Computed values

Calculations on lanthanum copper germanide (LaCu₂Ge₂) [I4/mmm, No. 139] with r2SCAN yield a lowest optical phonon at the zone centre (negative if imaginary) of 52.94 cm⁻¹.

Calculations on calcium lanthanum telluride (CaLa₂Te₃) [P3̄m1, No. 164] with PET-OMat-S (machine-learned potential) yield a lowest optical phonon at the zone centre (negative if imaginary) of 68.70 cm⁻¹.

With r2SCAN, we obtain for Pb₄Sb₂O [I4/mmm, No. 139] a lowest optical phonon at the zone centre (negative if imaginary) of -132.2 cm⁻¹.

Calculations on SnSrTeO₆ [P312, No. 149] with PET-OMAD-S (machine-learned potential) yield a lowest optical phonon at the zone centre (negative if imaginary) of 122.5 cm⁻¹, a mean lattice thermal conductivity at 300 K of 6.251 W/(m K), a lattice thermal conductivity across the c axis at 300 K of 7.631 W/(m K), a lattice thermal conductivity along the c axis at 300 K of 3.491 W/(m K) and a mean lattice thermal conductivity at 300 K with a single isotope of each element of 6.341 W/(m K).